compound & symmetry & case & theory & remark & formation energy with Fermi level in mid gap [eV] \\
\hline
As4Ca3Ge2 & P21/c & arsenic-site nitrogen, site 4e at 0.03 0.69 0.22, in the growth that favours it most & r2SCAN with HSE06 band edges & - & 1.57 \\
P3Ru & P-1 & phosphorus-site nitrogen, site 2i at 0.16 0.78 0.34, in the growth that favours it most & r2SCAN with HSE06 band edges & - & 2.08 \\
zinc-blende GeSi & F-43m & Sr on Ge's site, in the growth that favours it most & r2SCAN with HSE06 band edges & further charges may be stable & 4.59 \\
Ca2O4Pd & Pbam & oxygen interstitial, in equilibrium with the phases into which the crystal would decompose & r2SCAN with HSE06 band edges & further charges may be stable & 1.19 \\